{"compound": "Au₂CdSiSe₄", "space_group": "#121", "method": "rSCAN", "unit cell volume (Z = 2) [Å³]": 406.9, "volume per atom [Å³]": 25.43}
{"compound": "GdRuSi₃", "space_group": "#221", "method": "PBE+U", "unit cell volume [Å³]": 248.0, "number of formula units Z": 3}